When CdRhNpO6 [P-31c] is calculated with r²SCAN, the energy above the hull (EAH) is 77 meV per atom, the atomization energy per atom is 5.00 eV atom⁻¹, the crystallographic density D_x is 7.74 g cm⁻³ and the formation energy with SOC is -1.926 eV atom⁻¹. When barium zirconium sulfide [P63/mmc] is calculated with r2SCAN+rVV10, the energy above the hull (EAH) is 81 meV per atom, the atomization energy per atom is 5.57 eV atom⁻¹ and the crystallographic density D_x is 4.26 g cm⁻³. Measurements on PdO2 (rutile, P42/mnm) find a density of 7.44 g/cm³ (powder, pycnometric). We ran r2SCAN+rVV10 on palladium dioxide [P63mc] and found that its energy above the hull (EAH) is 32 meV per atom, its atomization energy per atom is 3.85 eV atom⁻¹ and its crystallographic density D_x is 6.82 g cm⁻³. When Rb2Zn3RuF12 [R-3m] is calculated with r²SCAN, the energy above the hull (EAH) is 52 meV per atom, the atomization energy per atom is 3.81 eV atom⁻¹ and the crystallographic density D_x is 4.06 g cm⁻³. We ran r2SCAN+rVV10 on AgBaBiCa [F-43m] and found that its energy above the hull (EAH) is 130 meV per atom, its atomization energy per atom is 3.23 eV atom⁻¹, its crystallographic density D_x is 6.41 g cm⁻³ and its formation energy with SOC is -0.682 eV atom⁻¹. We ran r²SCAN on LaY3Al4O12 [R32] and found that its energy above the hull (EAH) is 30 meV per atom, its atomization energy per atom is 6.84 eV atom⁻¹ and its crystallographic density D_x is 5.68 g cm⁻³. We ran r²SCAN on CaIr2O6 [P-31m] and found that its energy above the hull (EAH) is 15 meV per atom, its atomization energy per atom is 5.11 eV atom⁻¹, its crystallographic density D_x is 7.46 g cm⁻³ and its formation energy with SOC is -1.428 eV atom⁻¹. When AlF5Na [C2/c] is calculated with r²SCAN, the energy above the hull (EAH) is 119 meV per atom, the atomization energy per atom is 4.28 eV atom⁻¹ and the crystallographic density D_x is 2.62 g cm⁻³.